DFT results

compound & space group & case & functional & remark & result & lab value \\
\hline
Sc5Bi4Te & I4/m & - & DFT-PBEsol & - & K0 66 GPa & - \\
W3PtS6Se2 & P3m1 & on the lattice of Zr3PtS6Se2 & rev-vdW-DF2 & - & near-Fermi-level density of states (DOS, window half-width ≈ 0.4 eV) 0.579 states/eV per atom & - \\
NiAs-type BaO & P63/mmc, #194 & - & DFT-r2SCAN & - & mean net atomic charge of Ba from Bader analysis 1.46 e; mean net atomic charge of O from Bader analysis -1.46 e & - \\
Cu2InGaS4 & I-42m & at 600 K & DFT-r2SCAN & - & phonon frequency at which cumulative κ_lat reaches 50% of the total 38 1/cm; phonon frequency at which cumulative κ_lat reaches 90% of the total 70 1/cm & - \\
3R-MoSeS & - & - & r2SCAN+rVV10 and r2SCAN & - & maximum TSM electromechanical coupling k² 2.5 %; maximum effective transverse piezoelectric coefficient e31,f 0.68 C m⁻²; largest energy harvesting figure of merit e31,f²/ε 3.3 GPa & - \\
Zr3PtS4Te4 & P2/m & - & r2SCAN+rVV10 & - & near-Fermi-level density of states (DOS, window half-width ≈ 0.4 eV) 0.287 states/eV per atom & - \\
CaAuScSe3 & P21/m, #11 & electrons as charge carriers & HSE06 + SOC & - & thermoelectric power (TEP) at 900 K with doping of 1e+18 per cubic centimetre -8 μV K⁻¹; thermoelectric power (TEP) at 900 K with doping of 1e+19 per cubic centimetre -72 μV K⁻¹; thermoelectric power (TEP) at 900 K with doping of 1e+20 per cubic centimetre -145 μV K⁻¹ & - \\
WN2 & Fd-3m, #227 & - & DFT-r2SCAN & - & hull distance 166 meV atom⁻¹; E_coh 6.15 eV/atom; density 4.58 g/cm^3; SOC-corrected formation energy -0.283 eV/atom & WN2 (hexagonal): density = 7700 kg/m³ \\
anticotunnite Rb2S & - & - & r2SCAN+rVV10 and r2SCAN & - & electron polaron coupling constant α 2.40; binding energy of the electron polaron 58 meV; conduction-band polaron mass 0.50 m_0; valence-band Fröhlich constant 6.10; effective LO phonon energy ħω_LO 23 meV & - \\
HgPb2SnTe4 & P2/m, #10 & - & MACE-MPA-0 (machine-learned potential) & without LO-TO splitting & highest-frequency Γ mode without LO–TO splitting 101 1/cm & - \\
FeCoNi2 & P4/mmm, #123 & - & DFT-r2SCAN & - & magnetic moment per atom 1.48 μ_B/atom & - \\
YMg14Sb & Amm2, #38 & - & DFT-r2SCAN & - & bulk resistivity times mean free path along the axis where the product is largest 28.6 ×10⁻¹⁶ Ω m² & - \\
V3WSi2C2 & P3m1, #156 & - & DFT-r2SCAN & - & near-Fermi-level density of states (DOS, window half-width ≈ 0.2 eV) 0.552 states/eV per atom & - \\
HoCsSe2 & R-3m & - & PET-OMat-S (machine-learned potential) & - & K0 35 GPa & - \\
K2SnH6 & Fm-3m & - & DFT (LDA) & - & wavenumber of the lowest-lying optical phonon at the Brillouin zone centre (negative if imaginary) 128.8 1/cm & - \\
Sr2MnWO6 & C2/m, #12 & - & r2SCAN+U & - & shear modulus 53.4 GPa; modulus of elasticity in tension 142 GPa; Poisson's ratio ν 0.33; density 6.53 g/cm^3; bulk modulus (K) 139 GPa; universal anisotropy index A^U 0.60 & Sr2MnWO6 (cubic, (NH4)3FeF6 type, Fm-3m): density = 6.59 g/cm³ (calculated from lattice constant) \\
AgOsCl6 & P42/m, #84 & - & r2SCAN shifted to the HSE06 gap & - & refractive index perpendicular to the c axis at 589 nm 3.49; refractive index nc at 589 nm 2.44 & - \\
P63/mmc Mo2GaC(0001) on Pm-3m BaMoO3(100) & - & - & r2SCAN+rVV10 & - & ideal work of separation 3.21 J m⁻²; smallest cross-interface atomic separation 2.08 Å; contact potential difference Φ(Mo2GaC) − Φ(BaMoO3) 1.51 eV & - \\
YClBr2 & C2/m, #12 & +0.75% biaxial strain in the (001) plane & rVV10 & - & wavenumber of the lowest-lying optical phonon at the Brillouin zone centre (negative if imaginary) 41.58 1/cm & - \\
CaAg2P4O12 & P4/nbm, #125 & - & DFT-r2SCAN & - & K0 83 GPa & - \\
cubic strontium zirconate (100)/trigonal barium magnesium niobate (01-11) & - & - & r2SCAN+rVV10 & - & ideal work of separation 2.86 J m⁻²; smallest cross-interface atomic separation 1.97 Å; interfacial dipole -1.76 eV & - \\
D022 VNi3 & I4/mmm, #139 & - & DFT-PBE & - & E_form -0.25 eV/atom & - \\
Ga2(HPO3)3 & P63/m & - & DFT-r2SCAN & - & phonon cutoff frequency 2541 1/cm; average phonon frequency 663 1/cm; Debye temperature from the mean phonon frequency 1272 K; largest phonon band gap 1249 1/cm; E_ZPE 123.3 meV atom⁻¹; gravimetric heat capacity at constant volume (298 K) 0.639 J/(g K) & - \\
Sr2Pt & Pnnm, #58 & - & DFT-r2SCAN & - & 450 nm reflectance 34 %; 550 nm reflectance 51 %; 633 nm reflectance 59 %; 650 nm reflectance 60 % & - \\
Pb4CGe3 & P3m1, #156 & - & DFT-r2SCAN & - & density 7.954 g/cm^3; ⟨dNN⟩ 2.504 Å; length of lattice vector a 3.837 Å; c-axis lattice parameter 17.33 Å; average distance from the Pb site to its first coordination shell 2.883 Å & - \\
CrAs4 & C2/c, #15 & - & DFT-r2SCAN & - & bulk resistivity times mean free path along the axis where the product is largest 48.9 ×10⁻¹⁶ Ω m² & - \\
infinite-layer SrCuO2 & P4/mmm, #123 & - & DFT-r2SCAN & - & band gap pressure coefficient 0.3 meV/GPa; computed hydrostatic deformation potential of the gap (dE_g/dlnV) -0.04 eV; computed volume deformation potential of the minimum direct band gap -0.91 eV; logarithmic volume derivative of the magnetic moment 0.17; bulk modulus (K) 118 GPa & - \\
Cs2MgHF3 & Immm, #71 & - & DFT-r2SCAN & - & hull distance 23 meV atom⁻¹; E_coh 3.72 eV/atom; density 4.44 g/cm^3 & - \\
Ag2MgSnTe4 & I-42m, #121 & electrons as charge carriers & r2SCAN + SOC & The undoped crystal's own electrons and holes change the coefficient by 10 μV/K or more up to 10¹⁸ per cm³ at 600 K and up to 10¹⁹ at 900 K, and the second set's often at heavier doping and lower temperature too. Those values hang on the gap, and on giving electrons and holes the same relaxation time. r2SCAN usually makes a gap too narrow. HSE06 gives these bands a gap of 0.64 eV & maximum power factor per unit relaxation time (PF/τ) for Seebeck magnitudes ≥ 100 μV/K at 300 K 3.7 ×10¹⁰ W/(m K² s) & - \\
Gd2MgRhO6 & P21/c, #14 & - & DFT-r2SCAN & - & size of the Mg NMR quadrupolar coupling CQ 2.83 MHz; highest-frequency Mg NQR line 0.837 MHz; Vzz at the Rh nucleus -16.1 ×10²¹ V/m²; Rh-site field-gradient asymmetry parameter 0.20 & - \\
Bi2Te5 & C2/m, #12 & - & rVV10 & - & wavenumber of the lowest-lying optical phonon at the Brillouin zone centre (negative if imaginary) 20.99 1/cm & - \\
FeB2 & P6/mmm, #191 & - & WC & - & magnetic moment per atom 0.24 μ_B/atom & - \\